Simulation summary

1. fcc Ac(100) on top of rhombohedral La4Ti3O12(10-14): r2SCAN+rVV10 minimum atom–atom distance between film and substrate 2.39 Å, interfacial dipole 0.87 eV
2. trigonal GeO2(10-10) on top of hexagonal InGaO3(0001): r2SCAN+rVV10 minimum atom–atom distance between film and substrate 1.73 Å, interfacial dipole 1.89 eV